Computed values

Compound & Theory & Remark & Lattice thermal conductivity along a at 300 K by the Boltzmann equation in r2SCAN+U [W/(m K)] & Lattice thermal conductivity along b at 300 K by the Boltzmann equation in r2SCAN+U [W/(m K)] & Lattice thermal conductivity along c at 300 K by the Boltzmann equation in r2SCAN+U [W/(m K)] & Lattice thermal conductivity in its best direction at 300 K by the Boltzmann equation in r2SCAN+U [W/(m K)] & Mean lattice thermal conductivity with one isotope of each element at 300 K by the Boltzmann equation in r2SCAN+U [W/(m K)] \\
\hline
magnesioferrite (magnesium ferrite) & r²SCAN+U & without scattering by spins & 21.69 & 21.69 & 21.69 & 21.69 & 21.82 \\